Within DD-RSH-CAM, the Pt_Zr defect in ferroelectric orthorhombic ZrO2 is found to have an emission width at 300 K (hole capture at charge -1) of 0.79 eV.

The Si_Nb defect in B-Nb2O5 was studied in r2SCAN with HSE06 band edges, where its emission width at 300 K (electron capture at charge 0) equals 0.59 eV.

Co on Mg's site in MgCd3Te4 (P-43m) was studied in r2SCAN+rVV10 with HSE06 band edges, where its emission width at 300 K (hole capture at charge -1) equals 0.23 eV.

Within r2SCAN with HSE06 band edges, Li on Sr's site in alpha-Sr3(PO4)2 (R-3m) (site 6c at 0 0 0.21) (remark: further charges may be stable) is found to have an emission width at 300 K (electron capture at charge 0) of 0.88 eV.

Within r2SCAN with HSE06 band edges, the Li_Mg defect in sodium magnesium sulfide (Na6MgS4) (P63mc, #186) is found to have an emission width at 300 K (electron capture at charge 0) of 0.52 eV.

The Va_Mg defect in wurtzite-derived Mg2PN3 was studied in r2SCAN with HSE06 band edges (remark: further charges may be stable), where its emission width at 300 K (electron capture at charge -1) equals 0.69 eV.

Within r2SCAN with HSE06 band edges, the O_i defect in magnesium oxide (MgO) (remark: further charges may be stable) is found to have an emission width at 300 K (hole capture at charge -2) of 0.86 eV.

Within r2SCAN with HSE06 band edges, the Nb_Ti defect in RTP (RbTiO(PO4)) (site 4a at 0.13 0.5 0.57) is found to have an emission width at 300 K (hole capture at charge 0) of 0.57 eV.

The F_O defect in brannerite-type CdV2O6 (C2/m, #12) (site 4i at 0.33 0 0.87) was studied in r2SCAN with HSE06 band edges (remark: further charges may be stable), where its emission width at 300 K (hole capture at charge 0) equals 0.49 eV.

The N_O defect in 2H-CuScO2 was studied in r2SCAN with HSE06 band edges (remark: further charges may be stable), where its emission width at 300 K (electron capture at charge 0) equals 0.45 eV.

Within r2SCAN with HSE06 band edges, the H_i defect in zinc zirconium niobium oxide (ZnZrNb2O8) (P2, #3) is found to have an emission width at 300 K (hole capture at charge 0) of 0.66 eV.

The Fe_Ge defect in wurtzite-derived CdGeN2 was studied in r2SCAN with HSE06 band edges (remark: further charges may be stable), where its emission width at 300 K (electron capture at charge +2) equals 0.36 eV.

Within r2SCAN with HSE06 band edges, vanadium on the Ta site in wolframite-type GaTaO4 (remark: further charges may be stable) is found to have an emission width at 300 K (hole capture at charge -1) of 0.62 eV.

Within r2SCAN with HSE06 band edges, the Sc_i defect in scandium indium oxide (ScInO3) (R-3, #148) (remark: further charges may be stable) is found to have an emission width at 300 K (hole capture at charge +2) of 0.65 eV.

Within r2SCAN with HSE06 band edges, the C_N defect in La3ONS2 (C2/m, #12) is found to have an emission width at 300 K (hole capture at charge -1) of 0.44 eV.

The H_i defect in zircon-type ScVO4 (I41/amd, #141) was studied in r2SCAN with HSE06 band edges (remark: further charges may be stable), where its emission width at 300 K (hole capture at charge 0) equals 0.69 eV.

The P_S defect in wurtzite CdS (P63mc, #186) was studied in r2SCAN+rVV10 with HSE06 band edges (remark: further charges may be stable), where its emission width at 300 K (electron capture at charge 0) equals 0.27 eV.

Within r2SCAN with HSE06 band edges, the Ca_Mg defect in double perovskite Ca2MgWO6 (remark: further charges may be stable) is found to have an emission width at 300 K (electron capture at charge +1) of 0.75 eV.

Within r2SCAN with HSE06 band edges, Mg vacancy in Sr2MgTeO6 (C2/m) is found to have an emission width at 300 K (electron capture at charge -1) of 0.76 eV.

N on Se's site in AgMg2InSe4 (I-42m) was studied in r2SCAN+rVV10 with HSE06 band edges (remark: further charges may be stable), where its emission width at 300 K (electron capture at charge 0) equals 0.31 eV.

The F_O defect in MgP2O6 (C2/c, #15) (site 8f at 0.03 0.38 0.4) was studied in r2SCAN with HSE06 band edges, where its emission width at 300 K (hole capture at charge -1) equals 0.97 eV.

The W_Nb defect in gallium niobium oxide (GaNbO4) (C2/m, #12) was studied in r2SCAN with HSE06 band edges (remark: further charges may be stable), where its emission width at 300 K (hole capture at charge 0) equals 0.72 eV.

Within HSE06, the Ti_Al defect in θ-Al2O3 (C2/m, #12) (site 4i at 0.34 0 0.18) is found to have an emission width at 300 K (electron capture at charge +1) of 0.84 eV.

The In_Sn defect in Sn5(BF4)F9 (P21/c, #14) (site 4e at 0.38 0.16 1.0) was studied in r2SCAN+rVV10 with HSE06 band edges, where its emission width at 300 K (electron capture at charge 0) equals 0.76 eV.

Within r2SCAN with HSE06 band edges, the Va_S defect in La2Cu2O2TeS (P4mm, #99) (remark: further charges may be stable) is found to have an emission width at 300 K (hole capture at charge -2) of 0.34 eV.

The N_S defect in olivine-type MgAl2S4 (site 4c at 0.42 0.25 0.29) was studied in r2SCAN with HSE06 band edges (remark: further charges may be stable), where its emission width at 300 K (electron capture at charge 0) equals 0.61 eV.

Within HSE06, the N_O defect in cubic BaSnO3 is found to have an emission width at 300 K (hole capture at charge -1) of 0.57 eV.

Within r2SCAN with HSE06 band edges, the Br_S defect in RbBS3 (P21/c, #14) (site 4e at 0.06 0.7 0.87) (remark: further charges may be stable) is found to have an emission width at 300 K (electron capture at charge +1) of 0.64 eV.

The N_O defect in thortveitite-type Mg2P2O7 (site 2c at 0 0 0.5) was studied in r2SCAN with HSE06 band edges (remark: further charges may be stable), where its emission width at 300 K (electron capture at charge 0) equals 0.91 eV.

Within r2SCAN with HSE06 band edges, Ba on Zr's site in Ba2Zr7O16 (R-3) (site 18f at 0.0 0.37 0.88) (remark: further charges may be stable) is found to have an emission width at 300 K (electron capture at charge -1) of 0.75 eV.

P on Si's site in Cu2MgSiTe3S (Cm) was studied in r2SCAN+rVV10 with HSE06 band edges, where its emission width at 300 K (electron capture at charge +1) equals 0.24 eV.

Within r2SCAN+rVV10 with HSE06 band edges, Li on Sr's site in Sr4SbAsO (I4mm) (site 4b at 0 0.5 0.16) (remark: further charges may be stable) is found to have an emission width at 300 K (electron capture at charge 0) of 0.34 eV.